Simulation summary

1. Cs2YbZnF6 (Fm-3m): r2SCAN+rVV10 volume of the conventional unit cell 666.8 Å³, number of formula units Z 4
2. spinel CdY2S4: r2SCAN+rVV10 volume of the conventional unit cell 1407 Å³, number of formula units Z 8
3. calcium lead sulfide CaPb3S4 (Pm-3m): r2SCAN volume of the conventional unit cell (Z = 1) 207.0 Å³
4. calcium nickel silicide CaNi3Si2 (C2/m): r2SCAN volume of the conventional unit cell 350.2 Å³, number of formula units Z 4
5. potassium barium arsenide KBaAs (P-62m): MS2 volume of the conventional unit cell 314.4 Å³, number of atoms in the cell 9
6. scandium magnesium oxide Sc3MgO (Cm): r2SCAN volume of the conventional unit cell 400.0 Å³, number of atoms in the cell 20
7. Sc8CP3Te3 (R-3m): r2SCAN volume of the conventional unit cell (hexagonal axes) 1008 Å³, number of formula units Z 3
8. Ga2Al2P3As (Cm): PET-OMat-S (machine-learned potential) volume of the conventional unit cell 344.3 Å³, number of atoms in the cell 16
9. WZ AlAs: PBEsol volume of the conventional unit cell 91.59 Å³, number of formula units Z 2, volume per atom 22.90 Å³
10. W6SiAs (Pm-3): HSE06 volume of the conventional unit cell 119.8 Å³, number of formula units Z 1
11. Ni4RhH4 (I4/m): r2SCAN volume of the conventional unit cell 129.2 Å³, number of formula units Z 2, volume per atom 7.180 Å³
12. chromium arsenide Cr2As (Fm-3m): r2SCAN (remark: not the ground state; doubtful) volume of the conventional unit cell (12 atoms) 201.5 Å³